AgHCO3 [P-1] by r2SCAN+D4 -> heat of formation -1.06 eV atom⁻¹
Lu4B2O9 [Cm] by PBE0 -> heat of formation -3.33 eV atom⁻¹
TiW3CN3 [P3m1] by PET-OMat-S (machine-learned potential) -> heat of formation -0.51 eV atom⁻¹
C3N [C2/m] by r2SCAN+rVV10 -> heat of formation 0.21 eV atom⁻¹
TaGe [P63/mmc] by PBEsol -> heat of formation 0.39 eV atom⁻¹
RbBaCuC4 [R3m] by HSE06 -> heat of formation 0.29 eV atom⁻¹
Pb2GaNbO6 [Cmc21] by r2SCAN -> heat of formation -2.05 eV atom⁻¹
Hf2Ni [I4/mcm] by PBE -> heat of formation -0.34 eV atom⁻¹
MoTaW2 [P4/mmm] by PET-OMat-S (machine-learned potential) -> heat of formation -0.07 eV atom⁻¹
MgRuGe [I4mm] by r2SCAN -> heat of formation -0.33 eV atom⁻¹
Cu5ZnAl3 [P-62m] by PBE -> heat of formation -0.15 eV atom⁻¹
Th3IrPt2Al3 [P-62m] by PBEsol -> heat of formation -1.01 eV atom⁻¹
ordered Hf0.5Ti0.5Ge [Amm2] by PBEsol -> heat of formation -0.53 eV atom⁻¹
ScTaO4 (scandium tantalate) [I41/a] by PBE -> heat of formation -3.11 eV atom⁻¹
Sr2NbO4 [Pbam] by r2SCAN+rVV10 -> heat of formation -3.04 eV atom⁻¹
ordered Ga0.8Al0.2As [I-4] by r2SCAN -> heat of formation -0.49 eV atom⁻¹
CaCrSb [P4/nmm] by r2SCAN -> heat of formation -0.70 eV atom⁻¹
ZrIrSi3 [I4mm] by PET-OMAD-S (machine-learned potential) -> heat of formation -0.62 eV atom⁻¹
SrPO3F (strontium monofluorophosphate) [P21/c] by r2SCAN -> heat of formation -3.08 eV atom⁻¹
Sc2Sb [P4/nmm] by r2SCAN -> heat of formation -0.90 eV atom⁻¹
BaCuBS3 [C2/m] by r2SCAN -> heat of formation -1.12 eV atom⁻¹
ordered K1.25Na0.75O [P-43m] by PBEsol -> heat of formation -1.08 eV atom⁻¹
LiBiO2 [I4mm] by r2SCAN -> heat of formation -1.49 eV atom⁻¹
K4CdSb2 [R-3m] by PBEsol -> heat of formation -0.40 eV atom⁻¹
Mg3InP3 [P21/c] by r2SCAN -> heat of formation -0.63 eV atom⁻¹
CsTcH8 [R3m] by r2SCAN -> heat of formation -0.12 eV atom⁻¹
BiSbTeS2 [R-3m] by r2SCAN+rVV10 -> heat of formation -0.30 eV atom⁻¹
Ra2BaCl6 [P-3m1] by r2SCAN+rVV10 -> heat of formation -2.97 eV atom⁻¹
Yb3SiO5 [I4/mcm] by r2SCAN -> heat of formation -3.12 eV atom⁻¹
ordered Rb3Ta0.5Nb0.5Se4 [F-43m] by HSE06 -> heat of formation -1.21 eV atom⁻¹
Be(NH2)Br [P2221] by r2SCAN+rVV10 -> heat of formation -0.89 eV atom⁻¹
NbPtGe [Pnma] by PBE -> heat of formation -0.54 eV atom⁻¹